{"formula": "orthorhombic CsPO3", "sg": "No. 62", "xc": "r²SCAN+rVV10", "mass per unit volume [g/cm3]": 3.71, "formation energy with respect to competing phases [meV/atom]": 19, "cohesive energy per atom [eV atom⁻¹]": 5.05}
{"formula": "rhombohedral Lu2SeF4", "sg": "No. 166", "xc": "r²SCANh", "calculated E_gap [eV]": 4.66}
{"formula": "tetragonal ordered CuAl0.5Ga0.5S2", "sg": "No. 82", "case": "(001) biaxial strain, ε = -3%", "xc": "PBE", "remark": "doubtful", "static k value": 9.9}
{"formula": "monoclinic Pt2MgCa3", "sg": "No. 11", "xc": "r²SCAN+rVV10", "solar absorption efficiency of a flat surface [%]": 40, "average C_abs/V of a small sphere in water (λ = 400–700 nm) [μm² per μm³]": 30.0}
{"formula": "tetragonal Mo3Ti", "sg": "No. 123", "xc": "PBEsol", "ρ(300 K) [μΩ·cm]": 6.7}
{"formula": "Ni2TaTe2", "sg": "Pnma", "xc": "r²SCAN+rVV10", "E_form [eV atom⁻¹]": -0.39}
{"formula": "Ruddlesden-Popper TiSr2O4", "case": "at a pressure of 4 GPa", "xc": "PBEsol", "cell length a [Å]": 3.844, "length of lattice vector c [Å]": 12.41, "mass per unit volume [g/cm3]": 5.200, "⟨d_NN⟩ [Å]": 2.081, "min. O–1NN distance [Å]": 1.922, "largest O–ligand distance in the first coordination shell [Å]": 1.979, "measured": "TiSr2O4 (I4/mmm) at ambient pressure: density 4.7 g/cm³; TiSr2O4 (K2NiF4 type, I4/mmm) at ambient pressure: a = 3.88, c = 12.6 Å (X-ray diffraction)"}
{"formula": "hexagonal BN", "sg": "No. 187", "case": "isolated sheet, 3 layers thick", "xc": "rev-vdW-DF2", "energy of cleavage [J/m2]": 0.38}